| Crystal | Symmetry | Case | Method | Remark | Result |
|---|---|---|---|---|---|
| CsTlCo2Br8 | P-1 | - | r2SCAN+U+rVV10 | - | energy above hull 160 meV/atom; density 4.46 g/cm³; formation energy with spin-orbit coupling -0.729 eV/atom |
| ScHfN2 | P63/mmc | - | r²SCAN | - | resistivity times mean free path along worst axis 17.4 ×10⁻¹⁶ Ω m² |
| NaZn2GaSe4 | I-42m | - | r²SCAN | - | r2SCAN gap without the coupling 1.91 eV |
| Mn4GeSe8 | F-43m | - | r²SCAN | - | site moments (Mn) 3.81 μB |
| HfGe/c-BN(001) | - | - | r²SCAN | - | interface energy 2.01 J/m² |
| K3ErSi2O7 | P6_3/mcm | - | r²SCAN | - | nearest neighbours (Si–O) 1.62 Å; nearest neighbours (Er–O) 2.22 Å; nearest neighbours (K–O) 2.74 Å |
| NaCuMnSe2 | Cm | - | GGA-PBEsol | - | largest spin moment on one atom 3.909 μB |
| cubic Pr2O3 | - | - | r²SCAN | - | electrons per atom (filled shells, Pr 5d) 1.2; band centre from the valence band top (filled shells, Pr 5d) -1.63 eV; electrons per atom (filled shells, O 2p) 4.9; band centre from the valence band top (filled shells, O 2p) -1.09 eV |
| MgFeP2O7 | P-1 | at 600 K | r2SCAN+U | - | lattice thermal conductivity within one 100 nm grain (a) 2.9 W/(m K); lattice thermal conductivity within one 100 nm grain (b) 2.1 W/(m K); lattice thermal conductivity within one 100 nm grain (c) 2.4 W/(m K) |
| Sc4Co | I4/m | - | PET-OMat-S (machine-learned potential) | without LO-TO splitting | highest zone-center phonon 236 cm⁻¹ |
| Eu4OI6 | P6_3mc | - | r2SCAN+rVV10 | - | nearest neighbours (Eu–O) 2.35 Å; nearest neighbours (Eu–I) 3.27 Å |
| Fr2PtH2 | I4/mmm | - | r²SCAN | - | formation energy -0.3 eV per atom |
| Fe3Co4Si | I4/mmm | (101) surface, ending in half a plane of Co over Fe, Co, Fe, Co and Fe | r²SCAN | - | work function 4.2 eV |
| KPr(SO4)2 | P-1 | at 600 K | r²SCAN | - | frequency below which heat is carried (50%) 47 cm-1; frequency below which heat is carried (90%) 234 cm-1 |
| C14H18Ag2Br4N2 | P21/c | - | r2SCAN+rVV10 | - | electrons per atom (filled shells, Ag 4d) 9.9; band centre from the valence band top (filled shells, Ag 4d) -1.94 eV; electrons per atom (filled shells, C 2p) 2.7; band centre from the valence band top (filled shells, C 2p) -5.77 eV; electrons per atom (filled shells, N 2p) 2.5; band centre from the valence band top (filled shells, N 2p) -6.55 eV |
| Ba8Sr2AgAu3O16 | P-4m2 | - | r²SCAN | - | density 7.24 g/cm³; energy above competing phases 42 meV/atom; cohesive energy 4.68 eV/atom |
| kyawthuite (BiSbO4) | - | - | r²SCAN | - | band edge's slope at 300 K (valence edge at a fixed lattice) 0.44 meV/K; band edge's zero point shift (valence edge at a fixed lattice) 242 meV; band edge's shift at 300 K (valence edge at a fixed lattice) 321 meV |
| Y2Fe17C3 | R-3m | neutral C vacancy, C-rich | r²SCAN | - | unrelaxed formation energy 0.52 eV; change of net moment 0.6 μB |
| TlCuPO4 | C2/c | - | HSE | - | calculated band gap 3.4 eV |
| BaCaAs2(10-10) surface | P-6m2 | top layer Ba, then 2 As, from the bulk band edges | HSE | - | surface ionization energy 2.0 eV |
| UHSe | P-6m2 | - | r²SCAN | - | energy above hull 0.0 meV/atom; cohesive energy 4.69 eV/atom; density 9.68 g/cm³; formation energy with spin-orbit coupling -1.218 eV/atom |
| InSiTe3 | P-31m | - | r2SCAN+rVV10 | - | mean Bader basin volume (In) 20.1 Å³; mean Bader basin volume (Si) 16.1 Å³; mean Bader basin volume (Te) 40.1 Å³ |
| Ca3NiMnO6 | R-3c | - | r2SCAN+U | - | formation energy -2.6 eV per atom |
| RbBaRhH6 | F-43m | - | r²SCAN | - | field gradient Vzz (Rb) 0.00 ×10²¹ V/m²; field gradient Vzz (Ba) 0.00 ×10²¹ V/m²; field gradient Vzz (Rh) 0.00 ×10²¹ V/m²; field gradient Vzz (H) 1.00 ×10²¹ V/m²; field gradient's asymmetry (H) 0.07; quadrupole coupling size (H) 0.069 MHz |